Q: What does r2SCAN meta-GGA give for Mg3FeAl9Si5 [P-62m]?
A: The vibrational free energy at 50 K is 44 meV atom⁻¹, the vibrational free energy at 100 K is 42 meV atom⁻¹, the vibrational free energy at 200 K is 30 meV atom⁻¹, the vibrational free energy at 298 K is 9 meV atom⁻¹, the vibrational free energy at 600 K is -98 meV atom⁻¹ and the vibrational free energy at 1000 K is -298 meV atom⁻¹.

Q: What does r²SCAN+rVV10 give for Bi₃InSn₂Se₈ [C2/m]?
A: The vibrational free energy at 50 K is 18 meV atom⁻¹, the vibrational free energy at 100 K is 10 meV atom⁻¹, the vibrational free energy at 200 K is -20 meV atom⁻¹, the vibrational free energy at 298 K is -62 meV atom⁻¹, the vibrational free energy at 600 K is -234 meV atom⁻¹ and the vibrational free energy at 1000 K is -522 meV atom⁻¹.

Task: estimate the r2SCAN meta-GGA result for dolomite calcium magnesium dicarbonate [R-3].
Answer: vibrational free energy at 50 K 106 meV atom⁻¹, vibrational free energy at 100 K 105 meV atom⁻¹, vibrational free energy at 200 K 98 meV atom⁻¹, vibrational free energy at 298 K 85 meV atom⁻¹, vibrational free energy at 600 K 16 meV atom⁻¹ and vibrational free energy at 1000 K -125 meV atom⁻¹

Task: estimate the r²SCAN+U result for Ce2SiO4Te [Pbcm].
Answer: vibrational free energy at 50 K 63 meV atom⁻¹, vibrational free energy at 100 K 60 meV atom⁻¹, vibrational free energy at 200 K 47 meV atom⁻¹, vibrational free energy at 298 K 25 meV atom⁻¹, vibrational free energy at 600 K -76 meV atom⁻¹ and vibrational free energy at 1000 K -266 meV atom⁻¹

Q: What does r2SCAN meta-GGA give for LiEuH3 [Pm-3m]?
A: The vibrational free energy at 50 K is 111 meV atom⁻¹, the vibrational free energy at 100 K is 109 meV atom⁻¹, the vibrational free energy at 200 K is 101 meV atom⁻¹, the vibrational free energy at 298 K is 89 meV atom⁻¹, the vibrational free energy at 600 K is 24 meV atom⁻¹ and the vibrational free energy at 1000 K is -111 meV atom⁻¹.

Task: estimate the r2SCAN meta-GGA result for SrCa₂N₂ [P-3m1].
Answer: vibrational free energy at 50 K 44 meV atom⁻¹, vibrational free energy at 100 K 41 meV atom⁻¹, vibrational free energy at 200 K 27 meV atom⁻¹, vibrational free energy at 298 K 3 meV atom⁻¹, vibrational free energy at 600 K -111 meV atom⁻¹ and vibrational free energy at 1000 K -319 meV atom⁻¹

Task: estimate the r2SCAN meta-GGA result for MgZr(PO₄)₂·4H₂O [P-1].
Answer: vibrational free energy at 50 K 162 meV atom⁻¹, vibrational free energy at 100 K 161 meV atom⁻¹, vibrational free energy at 200 K 155 meV atom⁻¹, vibrational free energy at 298 K 144 meV atom⁻¹, vibrational free energy at 600 K 82 meV atom⁻¹ and vibrational free energy at 1000 K -44 meV atom⁻¹

Q: What does r²SCAN+rVV10 give for CdAl₄Sb₄S [R3m]?
A: The vibrational free energy at 50 K is 35 meV atom⁻¹, the vibrational free energy at 100 K is 31 meV atom⁻¹, the vibrational free energy at 200 K is 11 meV atom⁻¹, the vibrational free energy at 298 K is -19 meV atom⁻¹, the vibrational free energy at 600 K is -153 meV atom⁻¹ and the vibrational free energy at 1000 K is -389 meV atom⁻¹.

Q: What does r2SCAN meta-GGA give for Tb₃Cu₃Sb₄ [I-43d]?
A: The vibrational free energy at 50 K is 22 meV atom⁻¹, the vibrational free energy at 100 K is 17 meV atom⁻¹, the vibrational free energy at 200 K is -7 meV atom⁻¹, the vibrational free energy at 298 K is -43 meV atom⁻¹, the vibrational free energy at 600 K is -197 meV atom⁻¹ and the vibrational free energy at 1000 K is -462 meV atom⁻¹.

Q: What does r2SCAN meta-GGA give for Sr2NdTaO6 [P21/c]?
A: The vibrational free energy at 50 K is 53 meV atom⁻¹, the vibrational free energy at 100 K is 51 meV atom⁻¹, the vibrational free energy at 200 K is 38 meV atom⁻¹, the vibrational free energy at 298 K is 16 meV atom⁻¹, the vibrational free energy at 600 K is -88 meV atom⁻¹ and the vibrational free energy at 1000 K is -284 meV atom⁻¹.

Q: What does r²SCAN+rVV10 give for ZrSe₂S [P2₁/m]?
A: The vibrational free energy at 50 K is 34 meV atom⁻¹, the vibrational free energy at 100 K is 30 meV atom⁻¹, the vibrational free energy at 200 K is 12 meV atom⁻¹, the vibrational free energy at 298 K is -17 meV atom⁻¹, the vibrational free energy at 600 K is -146 meV atom⁻¹ and the vibrational free energy at 1000 K is -378 meV atom⁻¹.

Task: estimate the r2SCAN meta-GGA result for cobalt arsenic sulfide (CoAsS) [P2₁3].
Answer: vibrational free energy at 50 K 50 meV atom⁻¹, vibrational free energy at 100 K 49 meV atom⁻¹, vibrational free energy at 200 K 39 meV atom⁻¹, vibrational free energy at 298 K 21 meV atom⁻¹, vibrational free energy at 600 K -75 meV atom⁻¹ and vibrational free energy at 1000 K -260 meV atom⁻¹

Q: What does r²SCAN+rVV10 give for CaAl₂Se₄ [Cccm]?
A: The vibrational free energy at 50 K is 35 meV atom⁻¹, the vibrational free energy at 100 K is 31 meV atom⁻¹, the vibrational free energy at 200 K is 12 meV atom⁻¹, the vibrational free energy at 298 K is -18 meV atom⁻¹, the vibrational free energy at 600 K is -150 meV atom⁻¹ and the vibrational free energy at 1000 K is -384 meV atom⁻¹.

Task: estimate the r2SCAN meta-GGA result for MgSi₂₃ [Pm-3n].
Answer: vibrational free energy at 50 K 57 meV atom⁻¹, vibrational free energy at 100 K 56 meV atom⁻¹, vibrational free energy at 200 K 46 meV atom⁻¹, vibrational free energy at 298 K 29 meV atom⁻¹, vibrational free energy at 600 K -63 meV atom⁻¹ and vibrational free energy at 1000 K -241 meV atom⁻¹

Q: What does r2SCAN meta-GGA give for sodium yttrium orthosilicate (NaYSiO₄) [Pnma]?
A: The vibrational free energy at 50 K is 76 meV atom⁻¹, the vibrational free energy at 100 K is 75 meV atom⁻¹, the vibrational free energy at 200 K is 67 meV atom⁻¹, the vibrational free energy at 298 K is 52 meV atom⁻¹, the vibrational free energy at 600 K is -28 meV atom⁻¹ and the vibrational free energy at 1000 K is -188 meV atom⁻¹.

Task: estimate the r2SCAN meta-GGA result for Ti(SeO₃)₂ [P2₁/c].
Answer: vibrational free energy at 50 K 69 meV atom⁻¹, vibrational free energy at 100 K 67 meV atom⁻¹, vibrational free energy at 200 K 56 meV atom⁻¹, vibrational free energy at 298 K 38 meV atom⁻¹, vibrational free energy at 600 K -53 meV atom⁻¹ and vibrational free energy at 1000 K -229 meV atom⁻¹